Simulation summary

| formula | space group | method | result |
|---|---|---|---|
| Al1 Ca1 Zn2 | No. 166 | r²SCAN | volume of the conventional unit cell (hexagonal axes, Z = 3) 249.6 Å³ |
| C1 Si3 | No. 115 | PET-OMAD-S (machine-learned potential) | unit cell volume (4 atoms) 58.38 Å³; volume per atom 14.59 Å³ |
| LaBe13 | Fm-3c | r2SCAN+rVV10 | unit cell volume 1124 Å³; number of formula units Z 8 |
| Si | Pm-3m | LDA | conventional cell volume 15.68 Å³; number of atoms in the cell 1 |